r2SCAN+rVV10 predicts that Ca(BC$_4$N$_4$)$_2$·3H$_2$O (P$\bar{1}$) has a 2p orbital population per N atom (occupied states) of 3.5, an occupied N 2p band centre relative to the VBM of -1.74 eV, a 1s orbital population per H atom (occupied states) of 0.3 and an occupied H 1s band centre relative to the VBM of -5.73 eV.

r²SCAN predicts that Cu$_5$Rh$_3$ (R$\bar{3}$m) has a 4d orbital population per Rh atom (occupied states) of 8.4, a centre of gravity of the occupied Rh 4d states with respect to the Fermi energy of -2.65 eV, a 3d orbital population per Cu atom (occupied states) of 9.7 and a centre of gravity of the occupied Cu 3d states with respect to the Fermi energy of -2.74 eV.